First-principles data

| Compound | Symmetry | Theory | Formation energy [eV per atom] |
|---|---|---|---|
| BaIn11 | I41/amd, tetragonal | r2SCAN meta-GGA | -0.16 |